BRe₃Si₂Ta₃ (P6̄2m, no. 189); r²SCAN; unit-cell volume (9 atoms): 125.2 Å³
aluminum oxybromide (AlOBr) (Pmmn, no. 59); r2SCAN+D3(BJ); unit cell volume (6 atoms): 98.40 Å³; volume per atom: 16.40 Å³
GeSe₃ (P2₁/m, no. 11); rev-vdW-DF2; cell volume V: 197.9 Å³; number of atoms in the cell: 8
Br₂GeSc₂ (R3̄m, no. 166); r2SCAN+rVV10; cell volume (hexagonal axes, 15 atoms): 368.7 Å³; volume per atom: 24.58 Å³
MoN₄Sc₂Zr (P2/c, no. 13); r²SCAN; volume of the unit cell: 178.2 Å³; number of atoms in the cell: 16
Ti2TaRh3 (P4/mmm); GGA-PBEsol; unit cell volume: 88.26 Å³; number of formula units Z: 1
Sr2CmTaO6 (Pc); r²SCAN; unit cell volume (20 atoms): 294.0 Å³
Ga2HfMoO8 (Cm); GGA-PBEsol; cell volume: 301.9 Å³; number of atoms in the cell: 24; volume per atom: 12.58 Å³